Computed values

At the HSE level, BaGd₂NiO₅ (Immm) shows an ε∞ of 4.24, an index of refraction (n) of 2.06, a Δn of 0.041, a reflectivity below the band gap of 0.120 and an optical polarizability of 15.7 Å³ per formula unit.

At the HSE level, La₂Pt₂O₅ (P4₂/m) shows an ε∞ of 5.74, an index of refraction (n) of 2.40, a Δn of 0.181, a reflectivity below the band gap of 0.169 and an optical polarizability of 18.7 Å³ per formula unit.